Computed values

* delafossite ScAgO2 [R-3m, no. 166]: DFT (LDA) volume of the unit cell (hexagonal axes, 12 atoms) 158.0 Å³
* tetragonal aluminum arsenate [I-4, no. 82]: MACE-MPA-0+D3(BJ) (machine-learned potential) volume of the unit cell (12 atoms) 199.7 Å³
* monoclinic In2AlGaSSe3 [Cm, no. 8]: r²SCAN+D3(BJ)-ATM+SOC cell volume 421.1 Å³, number of atoms in the cell 16
* tetragonal SrAg2Si2 [I4/mmm, no. 139]: DFT (PBE) cell volume 205.3 Å³, number of atoms in the cell 10, volume per atom 20.53 Å³
* monoclinic TaNb3As2Sb2 [Cm, no. 8]: DFT (PBEsol) unit cell volume 302.3 Å³, number of atoms in the cell 16, volume per atom 18.89 Å³
* CaAuZn2Ge [I4mm]: hybrid DFT (HSE06) unit cell volume 197.3 Å³, number of atoms in the cell 10
* trigonal Bi2ZnFeTe5 [P-3m1, no. 164]: HSE06+D3 conventional cell volume (Z = 2) 521.3 Å³
* Ge2Mg2SeS2Te [Cm]: DFT (PBEsol) unit cell volume 335.5 Å³, number of atoms in the cell 16
* cubic Sc3SiC [Pm-3m, no. 221]: MS-B86bl unit-cell volume 88.28 Å³, number of atoms in the cell 5
* tetragonal FePtNi6 [P4/mmm, no. 123]: RPBE volume of the conventional unit cell (8 atoms) 96.17 Å³
* Na2W2O7 [P-1]: r²SCAN+rVV10 volume of the unit cell 296.6 Å³, number of formula units Z 2
* tetragonal Au2ZnSiS4 [I-42m, no. 121]: DFT (r2SCAN) unit cell volume (Z = 2) 327.1 Å³
* tetragonal Na3Zn2Al3S8 [P-4, no. 81]: DFT (r2SCAN) volume of the unit cell (16 atoms) 349.6 Å³
* BaYZn4 [P6/mmm]: DFT (r2SCAN) conventional cell volume 143.3 Å³, number of formula units Z 1, volume per atom 23.89 Å³
* trigonal LiSb(BO3)2 [P-31c, no. 163]: DFT (r2SCAN) unit-cell volume 195.4 Å³, number of formula units Z 2
* hexagonal TlLaO2 [P63/mmc, no. 194]: hybrid DFT (HSE06) volume of the unit cell 154.7 Å³, number of atoms in the cell 8
* rhombohedral InAlNSb [R3m, no. 160]: DFT (PBEsol) volume of the unit cell (hexagonal axes, 24 atoms) 465.8 Å³
* Sn4SeTe7 [Pm]: PBE+D3(BJ) volume of the unit cell 363.2 Å³, number of formula units Z 1, volume per atom 30.27 Å³
* tetragonal Rb2MgCl4 [I4/mmm, no. 139]: vdW-DF-cx unit cell volume (Z = 2) 397.4 Å³, volume per atom 28.39 Å³
* monoclinic potassium hydrosulfide [P21/m, no. 11]: PBEsol+D3 unit-cell volume 129.9 Å³, number of atoms in the cell 6, volume per atom 21.65 Å³
* orthorhombic MnMoN2 [Pbcm, no. 57]: DFT (r2SCAN) cell volume 160.6 Å³, number of atoms in the cell 16
* monoclinic GaSb3P3As [Pm, no. 6]: SCAN+rVV10 cell volume (8 atoms) 182.1 Å³
* AgGa [Pm-3m]: PET-OMat-S (machine-learned potential) cell volume (2 atoms) 35.66 Å³
* trigonal BaCa2MgSnSiO8 [P3, no. 143]: DFT (PBEsol) unit cell volume (14 atoms) 186.8 Å³
* Mg2CdZnTe4 [Cm]: PBEsol+D3(BJ) cell volume 504.4 Å³, number of atoms in the cell 16
* tetragonal thallium indium diselenide: PET-OMAD-S (machine-learned potential) cell volume V 434.1 Å³, number of formula units Z 4, volume per atom 27.13 Å³
* tetragonal LaBiS [P4/nmm, no. 129]: DFT (r2SCAN) unit cell volume (Z = 2) 169.0 Å³, volume per atom 28.16 Å³
* post-perovskite calcium iridate: vdW-DF2 cell volume V 245.0 Å³, number of formula units Z 4
* orthorhombic GdOsB4 [Pbam, no. 55]: DFT (r2SCAN) unit-cell volume (Z = 4) 248.2 Å³
* orthorhombic MgPt2 [Pnma, no. 62]: DFT (PBEsol) volume of the conventional unit cell 182.2 Å³, number of atoms in the cell 12
* hexagonal WRu5 [P-62m, no. 189]: r²SCAN+SOC volume of the unit cell (6 atoms) 83.26 Å³, volume per atom 13.88 Å³
* Th3P4-type Nd3Te4: DFT (r2SCAN) unit-cell volume 875.0 Å³, number of formula units Z 4, volume per atom 31.25 Å³